Simulation summary

- LiZnGe [P63mc]: MACE-MPA-0 (machine-learned potential) bulk modulus B_0 47 GPa
- CsCuSe [Cmcm]: the Bethe-Salpeter equation (on r2SCAN's bands) BSE binding energy of the lowest singlet exciton 0.601 eV, splitting between the lowest singlet and the lowest bright exciton 0.000 meV, energy of the first non-dark singlet exciton relative to the lowest singlet 0.000 meV, total oscillator strength of the lowest bright exciton 2.27 per nm³, oscillator strength of the first bright exciton along its strongest polarization direction 6.8 per nm³, E(S_1) − E(T_1) 85.3 meV
- EuTe [Pm-3m]: r2SCAN largest local moment 6.96 μB, saturation magnetization 1.27 T, absolute value of the spin polarization at E_F 100 %, energy of the lowest non-ferromagnetic order relative to the ferromagnetic state 14 meV per magnetic atom; vs observed: EuTe (NaCl type, Fm-3m): ordered moment 6.94 μB (for Eu, extrapolated to 0 K)
- LiAg [P-6m2], on the lattice of LiPt: r2SCAN (remark: doubtful) electrical resistivity at 300 K 5.8 μΩ cm
- Na2Pd2Ag [Immm]: r2SCAN crystal density 5.84 g cm⁻³, cohesive energy (E_coh) 2.68 eV atom⁻¹, D(E_F) 0.28 per eV per atom
- Ti2MnCo [Fm-3m], nonmagnetic calculation: r2SCAN crystal density 6.78 g cm⁻³, cohesive energy (E_coh) 4.59 eV atom⁻¹, D(E_F) 0.36 per eV per atom
- Hf5Os4Pd [P4/mmm]: PBE crystal density 16.59 g cm⁻³, E_hull (compound itself excluded from the hull) 16 meV per atom, cohesive energy (E_coh) 7.58 eV atom⁻¹, D(E_F) 0.41 per eV per atom
- Be–S center in Ga21In15N36 (layer thickness 10 nm): HSE06 with charge correction, with the valence edge from PBE+U shifted to HSE06 defect energy level relative to the valence band maximum 0.3094 eV
- gamma-TiAl [P4/mmm], 9 GPa: SCAN (remark: doubtful: differences from other cells or methods may come from unequal k-meshes, smearings or other settings) lowest optical phonon frequency at Γ (imaginary shown as negative) 288.7 cm^-1
- antifluorite Rb2S, 2 GPa: PBEsol (remark: doubtful) directionally averaged hole effective mass (harmonic mean) 2.213 m₀
- NaNCO [R3m], -1% (11-20) biaxial strain: PBEsol energy relative to the unstrained structure 0.744 meV per atom, mean biaxial stress (tension positive) -0.676 GPa
- LiEuF3 [P63/m]: r2SCAN crystal density 6.33 g cm⁻³, E_hull (compound itself excluded from the hull) 59 meV per atom, cohesive energy (E_coh) 4.94 eV atom⁻¹